First-principles data

ZrWNbC3 in P3m1, #156
functional: MS2
cell volume (Z = 1): 68.04 Å³

Ca2Co2BSi in Immm
functional: r²SCAN
cell volume (Z = 2): 212.2 Å³

Cs4Zn4As3P in Imm2, #44
functional: PBEsol
cell volume: 700.3 Å³
number of formula units Z: 2
volume per atom: 29.18 Å³

KPuVCl6 in P-31c, #163
functional: r2SCAN+U
cell volume (Z = 2): 546.1 Å³

SrMgAg in P-62m, #189
functional: r²SCAN
cell volume: 252.4 Å³
number of formula units Z: 3
volume per atom: 28.04 Å³

CrB-type YCo
functional: mBEEF
cell volume: 160.4 Å³
number of atoms in the cell: 8

AgYScAl in F-43m, #216
functional: PBEsol
cell volume (16 atoms): 342.3 Å³
volume per atom: 21.39 Å³

CaPbTi2O6 in P4/mmm
functional: SevenNet-l3i5 (machine-learned potential)
cell volume: 121.1 Å³
number of formula units Z: 1